Computed values

Q: What does r2SCAN meta-GGA give for La₃AuZn₂ (space group P4/mmm)?
A: The imaginary dielectric function ε2 (interband only) at 0.5 eV is 57, the imaginary dielectric function ε2 (interband only) at 0.75 eV is 45, the imaginary dielectric function ε2 (interband only) at 1 eV is 32, the imaginary dielectric function ε2 (interband only) at 1.25 eV is 31, the imaginary dielectric function ε2 (interband only) at 1.5 eV is 25 and the imaginary dielectric function ε2 (interband only) at 2 eV is 19.

Q: What does HSE06 hybrid DFT give for LiEuAs (space group Pnma)?
A: The calculated smallest direct band-gap energy Eg,dir is 0.51 eV.

Task: estimate the r2SCAN meta-GGA result for β-Cu2V2O7 (space group C2/c).
Answer: E_form -1.89 eV per atom

Task: estimate the DFT (PBEsol) result for Nb₂ZnAl₃ (space group R-3m).
Answer: C33 321.1 GPa, C44 111.6 GPa, νH 0.206, longitudinal sound speed in the polycrystalline material 7.062 km s⁻¹, polycrystalline transverse sound velocity 4.297 km s⁻¹ and ΘD (elastic) 570.3 K

Q: What does r2SCAN meta-GGA give for AlVO3 (space group R-3) (remark: the magnetic order is undecided)?
A: The site magnetic moment (max.) is 1.46 μ_B and the magnetization is 0.00 T.

Task: estimate the r²SCAN+rVV10 result for Cs2S2 (space group Immm).
Answer: first-neighbor distance r(S–S) 2.11 Å and shortest Cs–S bond length 3.47 Å

Q: What does HSE06 hybrid DFT give for willemite-type Zn₂GeO₄?
A: The E_form is -1.67 eV per atom.

Q: What does r2SCAN meta-GGA give for La₂Cu₄Ga₃Al (space group P-4m2)?
A: The shortest Cu–Ga bond length is 2.47 Å, the shortest Cu–Al bond length is 2.51 Å and the shortest La–Ga bond length is 3.24 Å.